ScCo₄Sn₆ (I4̄2m); DFT (r2SCAN); cell volume V 404.4 Å³; number of formula units Z 2
AgAlGeSe₄ (I4̄); WC; unit cell volume (14 atoms) 340.7 Å³
InGaAl2N4 (Cm); DFT (PBE); unit cell volume 196.8 Å³; number of formula units Z 2
Pd₉Ni₂Au (P4/mmm); DFT (r2SCAN) (remark: doubtful); unit cell volume (Z = 1) 175.1 Å³
Mg4Zn3 (P6/mmm); DFT (r2SCAN); volume of the unit cell 128.1 Å³; number of atoms in the cell 7
Sc₂TcO₅ (C2/m); DFT (r2SCAN); unit cell volume (Z = 4) 368.3 Å³
InGa₄PAs₄ (R3m); DFT (PBEsol); conventional cell volume (hexagonal axes) 696.4 Å³; number of formula units Z 3
Cs₂CdSnCl₆ (Fm3̄m); r²SCAN+rVV10; volume of the unit cell 1239 Å³; number of formula units Z 4
TaO₂(NO₃) (Cmce); r²SCAN+rVV10; unit cell volume 705.0 Å³; number of formula units Z 8
Tl₄Pu₃ZrS₈ (R3̄m); r²SCAN+rVV10; unit-cell volume (hexagonal axes, Z = 3) 1242 Å³; volume per atom 25.88 Å³
GaBO₃ (C2/c); DFT (r2SCAN); volume of the conventional unit cell (40 atoms) 436.4 Å³
Bi3InSe6 (R3m); HSE06+D3(BJ); cell volume V (hexagonal axes, 30 atoms) 793.7 Å³; volume per atom 26.46 Å³